Simulation summary

BaScO3 [Pm-3m] was studied in r²SCAN (remark: metallic, and in good metals electrons carry most of the heat), where its electronic thermal conductivity by Wiedemann Franz at 300 K equals 17 W/(m K), its bulk over shear modulus equals 2.54, its longitudinal sound speed equals 6.08 km/s, its transverse sound speed equals 3.09 km/s, its mean sound speed equals 3.46 km/s, its Debye temperature equals 422 K and its minimum lattice thermal conductivity equals 1.1 W/(m K).
Within r2SCAN with spin–orbit coupling, BaTa2O6 (barium metatantalate) [P-31m] is found to have a valence spin splitting of 0.00 meV, a valence spin splitting coefficient α of 0.00 eV Å, a conduction spin splitting of 0.00 meV and a conduction spin splitting coefficient α of 0.00 eV Å.
Within GGA-PBEsol, Ti8SnGeN4O2 [Imm2] is found to have a formation energy of -1.78 eV/atom.
Within r2SCAN+U, YMnFeO5 (yttrium manganese iron oxide) [Pbam] is found to have a bulk over shear modulus of 2.09, a longitudinal sound speed of 7.55 km/s, a transverse sound speed of 4.08 km/s, a mean sound speed of 4.55 km/s, a Debye temperature of 608 K and a minimum lattice thermal conductivity of 1.8 W/(m K).
Within HSE06 with spin–orbit coupling, electrons in AlVO4 [P63mc] is found to have a Seebeck coefficient at 600 K (doping 1e+18 per cm³) of -784 μV/K, a Seebeck coefficient at 600 K (doping 1e+19 per cm³) of -585 μV/K, a Seebeck coefficient at 600 K (doping 1e+20 per cm³) of -387 μV/K and a Seebeck coefficient at 600 K (doping 1e+21 per cm³) of -191 μV/K.
Within r²SCAN, EuRuB4 (europium ruthenium boride) [Pbam] is found to have an elastic constant (C44) of 177 GPa, an elastic constant (C55) of 184 GPa and an elastic constant (C66) of 194 GPa.
Within GGA-PBEsol, Li2MgGeTe4 [I-4] (+2% biaxial strain in the (001) plane, other dimensions held) is found to have a lowest optical phonon at the zone centre (negative if imaginary) of 38.92 cm⁻¹, a mean electronic relative permittivity of 6.992 and a long-wavelength refractive index (mean over directions) of 2.644.
Within r²SCAN, ThMgSi2 [I41/amd] is found to have a field gradient Vzz (Th) of -6.58 ×10²¹ V/m², a field gradient's asymmetry (Th) of 0.96, a quadrupole coupling size (Th) of 495 MHz, a highest NQR line (Th) of 132 MHz, a field gradient Vzz (Mg) of 0.28 ×10²¹ V/m² and a field gradient's asymmetry (Mg) of 0.29.
Within r2SCAN (on a learned potential's structures, which DFT didn't relax again where its forces were small, with any size correction from that potential's own relaxations), ThB2O5 [P2_1/c] (ion: Cu, by: interstitial, directions: 1) is found to have a migration barrier for interstitial Cu along the easiest path of 2.96 eV.
Si6GeCSn4 [C2] was studied in r²SCAN, where its mean distance from Ge to its 4 nearest neighbours equals 2.587 Å and its mean distance from C to its 4 nearest neighbours equals 2.129 Å.
Within HSE, the (100) surface plane of intermetallic Ni2InSn2 [Pmmn] (slab thickness = 6.6 Å) (remark: doubtful: it includes the strain energy of another functional's geometry) is found to have a surface energy of 0.84 J/m2.
Within r2SCAN (on a learned potential's structures, which DFT didn't relax again where its forces were small, with any size correction from that potential's own relaxations), LiLa2BiO6 [P21/c] (ion: Cu, by: interstitial, directions: 1) is found to have a migration barrier for interstitial Cu along the easiest path of 1.25 eV.
Within r2SCAN+rVV10, the (40-1) surface of TiGeTe6 [C2/m] (ending in Te over half a plane of Te, Te, half a plane of Te and Te) is found to have a tensile surface stress averaged over directions of 0.0 N/m.
Within HSE06 with spin–orbit coupling, valence-band holes in cubic lead zirconate is found to have a Seebeck coefficient at 300 K (doping 1e+18 per cm³) of 521 μV/K, a Seebeck coefficient at 300 K (doping 1e+19 per cm³) of 326 μV/K, a Seebeck coefficient at 300 K (doping 1e+20 per cm³) of 157 μV/K and a Seebeck coefficient at 300 K (doping 1e+21 per cm³) of 104 μV/K.
Within r²SCAN, Sr3Sc2O5S [P4/mmm] (biaxially strained by +0.75% in the (001) plane) (remark: without LO-TO splitting) is found to have a highest zone-center phonon frequency of 744 cm-1.
GaAl2Sb3 (gallium aluminum antimonide) [P3m1] (P3m1-type order, 17% pairs of dissimilar atoms) was studied in r2SCAN+D4, where its formation energy equals -0.21 eV/atom.
Mo2V2C3 (molybdenum vanadium carbide) [R3m] was studied in GGA-PBEsol, where its volume equals 10.3 Å³/atom.
intermetallic Ni2Cu8Zn [C2/m] was studied in r²SCAN, where its states at the Fermi level equals 0.39 per eV per atom.
Within r2SCAN+rVV10, Fm-3m HfO2(110) on F-43m YNiSb(110) is found to have a work of separation of 1.96 J/m², a shortest distance across of 2.07 Å and an interface dipole of -1.18 eV.
Cu2In2Te3S [C2] was studied in r2SCAN+rVV10, where its largest acousto-optic figure of merit for longitudinal sound equals 78.95 10⁻¹⁵ s³/kg, its largest Brillouin figure n⁷p²/ρv equals 2379 10⁻⁹ m² s/kg, its change of the mean refractive index with pressure equals -30.51 10⁻³ per GPa and its largest stress-optic coefficient equals 34.18 per TPa.
Within r2SCAN with HSE06 band edges, strontium on the calcium site in SrCa2O3 (strontium calcium oxide) [P-3m1] (under the most favorable growth conditions for the defect) is found to have a formation energy with Fermi level in mid gap of 0.14 eV.
Within PET-OMat-S (machine-learned potential), the (110) surface plane of intermetallic Sc3Ru2Cu [P4/mmm] (slab thickness = 9.1 Å) is found to have a surface energy of 1.58 J/m2.
ScNb5Cu3 [P4/nmm] (spin-orbit: if heavy) was studied in isotropic Eliashberg theory in r2SCAN, where its superconducting temperature by isotropic Eliashberg theory equals 7.9 K.
Within HSE, Ag4CdSi2S7 [Cc] is found to have a computed least direct gap of 2.69 eV and a computed band gap with spin-orbit coupling of 2.37 eV.